According to r²SCAN+rVV10, NaH2Cl in Cmcm has a unit-cell volume (Z = 4) of 248.8 Å³.
According to DFT (r2SCAN), Cr4MgGa in P4/nmm (remark: not the ground state; doubtful: the cells may be in different spin or electronic states, so their differences needn't come from the stated change) has a unit-cell volume (Z = 2) of 167.1 Å³.
At the DFT-PBEsol level, Sc3FeC4 in Immm shows a unit-cell volume (16 atoms) of 173.1 Å³.
At the AM05 level, ZrCuSi2 in P4/nmm shows a unit-cell volume of 120.6 Å³ and a number of formula units Z of 2.
According to SevenNet-0 (machine-learned potential), TiCrN2 in C2/m has a unit-cell volume (Z = 2) of 71.25 Å³ and a volume per atom of 8.906 Å³.
At the EAM (force field) level, CoW3 in Fm-3m shows a unit-cell volume (Z = 4) of 243.1 Å³ and a volume per atom of 15.20 Å³.
At the DFT-PBE level, layered hexagonal AlN in P63/mmc shows a unit-cell volume (Z = 2) of 39.78 Å³.
At the OFR2 level, IrPt14CuSi8 in P-42m shows a unit-cell volume of 363.1 Å³ and a number of atoms in the cell of 24.
At the PBE+D4 level, MgO in P4_2/mnm shows a unit-cell volume (8 atoms) of 102.8 Å³ and a volume per atom of 12.85 Å³.
According to DFT (r2SCAN), BaCu6Te6Se in P2 has a unit-cell volume of 341.0 Å³, a number of formula units Z of 1 and a volume per atom of 24.36 Å³.
According to DFT (r2SCAN), AgCu2AlGeS5 in Cc has a unit-cell volume (Z = 4) of 774.8 Å³.
At the DFT (r2SCAN) level, RbBiS2 in R-3m shows a unit-cell volume (hexagonal axes) of 346.2 Å³ and a number of atoms in the cell of 12.
At the DFT (LDA) level, 2H delafossite CuGaO2 shows a unit-cell volume (8 atoms) of 85.30 Å³.
At the r²SCAN+U level, TlMnCl3 in Pnma shows a unit-cell volume of 505.6 Å³, a number of formula units Z of 4 and a volume per atom of 25.28 Å³.
According to r²SCAN+rVV10, GeGaSbSe in P3m1 has a unit-cell volume of 109.4 Å³ and a number of formula units Z of 1.
At the r²SCAN+U level, Fe3Cr2Si3O12 in Ia-3d shows a unit-cell volume (160 atoms) of 1598 Å³ and a volume per atom of 9.990 Å³.